First-principles data

RuNi5Ti6 in No. 12 by DFT (r2SCAN) → distance to the convex hull 53 meV/atom, cohesive energy (E_coh) 5.23 eV per atom, density of states at the Fermi energy 0.73 per eV per atom, band-structure Sommerfeld coefficient γ_band 20.8 mJ/(mol K²), ρ_calc 6.95 g cm⁻³
MnNiAg2O4 in No. 10 by r2SCAN+U → entropy of lattice vibrations at 50 K 14.4 J/(mol K), entropy of lattice vibrations at 100 K 47.2 J/(mol K), entropy of lattice vibrations at 200 K 112.8 J/(mol K), entropy of lattice vibrations at 298 K 168.8 J/(mol K), entropy of lattice vibrations at 600 K 290.4 J/(mol K), entropy of lattice vibrations at 1000 K 388.8 J/(mol K)
TaV2W3Mo6 in Cmmm by DFT (r2SCAN) → distance to the convex hull 54 meV/atom, cohesive energy (E_coh) 6.32 eV per atom, density of states at the Fermi energy 0.41 per eV per atom, band-structure Sommerfeld coefficient γ_band 11.5 mJ/(mol K²), ρ_calc 12.6 g cm⁻³, heat of formation with spin-orbit effects included -0.066 eV per atom
zirconium tin carbide MAX phase (Zr2SnC) in No. 194 by r2SCAN, quasi-harmonic to first order, at constant pressure, with the electrons' part, if any → heat capacity at constant pressure at room temperature (r2SCAN) 87.6 J/(mol K)
LaIrPtGa2 in P4/nmm by DFT (r2SCAN) → distance to the convex hull 0.0 meV/atom, cohesive energy (E_coh) 5.47 eV per atom, density of states at the Fermi energy 0.47 per eV per atom, band-structure Sommerfeld coefficient γ_band 5.55 mJ/(mol K²), ρ_calc 11.52 g cm⁻³, heat of formation with spin-orbit effects included -0.967 eV per atom
Pd8Si2Se in No. 12 by DFT (r2SCAN) → distance to the convex hull 25 meV/atom, cohesive energy (E_coh) 4.55 eV per atom, density of states at the Fermi energy 0.32 per eV per atom, band-structure Sommerfeld coefficient γ_band 8.4 mJ/(mol K²), ρ_calc 9.91 g cm⁻³
Sr2MgPd4Si3 in P-4m2 by DFT (r2SCAN) → distance to the convex hull 33 meV/atom, cohesive energy (E_coh) 4.30 eV per atom, density of states at the Fermi energy 0.52 per eV per atom, band-structure Sommerfeld coefficient γ_band 12.3 mJ/(mol K²), ρ_calc 6.15 g cm⁻³
BiInMnZr3Hf3 in No. 143, 2/2 SL by PBEsol+DMFT → coefficient of the T-linear term in the electronic heat capacity 26.190 mJ/(mol K²)
CuPd2Mg3 in No. 123 by DFT (r2SCAN) → distance to the convex hull 25 meV/atom, cohesive energy (E_coh) 3.37 eV per atom, density of states at the Fermi energy 0.34 per eV per atom, band-structure Sommerfeld coefficient γ_band 4.86 mJ/(mol K²), ρ_calc 6.22 g cm⁻³
CoFe2Se4 in C2/m, (010) surface, 8.7 Å film by PBEsol+DMFT → coefficient of the T-linear term in the electronic heat capacity 66.500 mJ/(mol K²)
D03 W3Ta by DFT (r2SCAN) → constant-volume heat capacity at 50 K 24.0 J/(mol K), constant-volume heat capacity at 100 K 64.4 J/(mol K), constant-volume heat capacity at 200 K 88.8 J/(mol K), constant-volume heat capacity at 298 K 94.8 J/(mol K), constant-volume heat capacity at 600 K 98.4 J/(mol K), constant-volume heat capacity at 1000 K 99.2 J/(mol K)
ZrRh4Zn2Sn in P4/mmm by DFT (r2SCAN) → distance to the convex hull 0.0 meV/atom, cohesive energy (E_coh) 4.92 eV per atom, density of states at the Fermi energy 0.19 per eV per atom, band-structure Sommerfeld coefficient γ_band 3.60 mJ/(mol K²), ρ_calc 10.33 g cm⁻³, heat of formation with spin-orbit effects included -0.708 eV per atom
RhMnSrO6 in No. 149 by DFT (r2SCAN) → constant-volume heat capacity at 50 K 27.0 J/(mol K), constant-volume heat capacity at 100 K 66.6 J/(mol K), constant-volume heat capacity at 200 K 131.4 J/(mol K), constant-volume heat capacity at 298 K 169.2 J/(mol K), constant-volume heat capacity at 600 K 207.9 J/(mol K), constant-volume heat capacity at 1000 K 217.8 J/(mol K)
In6YLa in No. 187 by DFT (r2SCAN) → distance to the convex hull 39 meV/atom, cohesive energy (E_coh) 3.33 eV per atom, density of states at the Fermi energy 0.36 per eV per atom, band-structure Sommerfeld coefficient γ_band 6.72 mJ/(mol K²), ρ_calc 7.34 g cm⁻³
AgPt4B in No. 15 by DFT (r2SCAN) → distance to the convex hull 73 meV/atom, cohesive energy (E_coh) 5.44 eV per atom, density of states at the Fermi energy 0.36 per eV per atom, band-structure Sommerfeld coefficient γ_band 5.10 mJ/(mol K²), ρ_calc 17.09 g cm⁻³, heat of formation with spin-orbit effects included -0.112 eV per atom
Hf10Ge7 in No. 162 by DFT (r2SCAN) → distance to the convex hull 26 meV/atom, cohesive energy (E_coh) 6.07 eV per atom, density of states at the Fermi energy 0.43 per eV per atom, band-structure Sommerfeld coefficient γ_band 17.3 mJ/(mol K²), ρ_calc 11.95 g cm⁻³, heat of formation with spin-orbit effects included -0.734 eV per atom